Calculated properties

sodium hexachloromolybdate(III) (Na3MoCl6) (P$\bar{3}$1c, trigonal)
functional: r²SCAN+U+rVV10
C$_v$(50 K): 76 J/(mol K)
C$_v$(100 K): 158 J/(mol K)
C$_v$(200 K): 218 J/(mol K)
C$_v$(298 K): 234 J/(mol K)
C$_v$(600 K): 246 J/(mol K)
C$_v$(1000 K): 248 J/(mol K)

Sr6Co5O15 (C2)
functional: r²SCAN+U
C$_v$(50 K): 81 J/(mol K)
C$_v$(100 K): 208 J/(mol K)
C$_v$(200 K): 400 J/(mol K)
C$_v$(298 K): 504 J/(mol K)
C$_v$(600 K): 606 J/(mol K)
C$_v$(1000 K): 632 J/(mol K)

Li2CuSb (F-43m)
functional: DFT-r2SCAN
C$_v$(50 K): 26.8 J/(mol K)
C$_v$(100 K): 54.4 J/(mol K)
C$_v$(200 K): 80.8 J/(mol K)
C$_v$(298 K): 90.0 J/(mol K)
C$_v$(600 K): 97.2 J/(mol K)
C$_v$(1000 K): 98.8 J/(mol K)

BiScO$_4$ (Cmmm, orthorhombic)
functional: DFT-r2SCAN
C$_v$(50 K): 16.2 J/(mol K)
C$_v$(100 K): 46.2 J/(mol K)
C$_v$(200 K): 92.4 J/(mol K)
C$_v$(298 K): 116.4 J/(mol K)
C$_v$(600 K): 139.8 J/(mol K)
C$_v$(1000 K): 145.8 J/(mol K)

Cr$_3$Rh (Pm$\bar{3}$n, cubic)
functional: DFT-r2SCAN
C$_v$(50 K): 18.4 J/(mol K)
C$_v$(100 K): 56.4 J/(mol K)
C$_v$(200 K): 85.2 J/(mol K)
C$_v$(298 K): 92.8 J/(mol K)
C$_v$(600 K): 98.0 J/(mol K)
C$_v$(1000 K): 99.2 J/(mol K)

TaIr7 (Fm-3m)
functional: DFT-r2SCAN
C$_v$(50 K): 62.4 J/(mol K)
C$_v$(100 K): 142.4 J/(mol K)
C$_v$(200 K): 182.4 J/(mol K)
C$_v$(298 K): 192.0 J/(mol K)
C$_v$(600 K): 197.6 J/(mol K)
C$_v$(1000 K): 199.2 J/(mol K)

Tb$_5$O$_4$(SeO$_3$)$_2$Cl$_3$ (C2/m, monoclinic)
functional: DFT-r2SCAN
C$_v$(50 K): 102 J/(mol K)
C$_v$(100 K): 218 J/(mol K)
C$_v$(200 K): 346 J/(mol K)
C$_v$(298 K): 408 J/(mol K)
C$_v$(600 K): 470 J/(mol K)
C$_v$(1000 K): 488 J/(mol K)

Ruddlesden-Popper Ba2ZrO4 (I4/mmm)
functional: DFT-r2SCAN
C$_v$(50 K): 41.3 J/(mol K)
C$_v$(100 K): 86.1 J/(mol K)
C$_v$(200 K): 130.9 J/(mol K)
C$_v$(298 K): 149.8 J/(mol K)
C$_v$(600 K): 167.3 J/(mol K)
C$_v$(1000 K): 172.2 J/(mol K)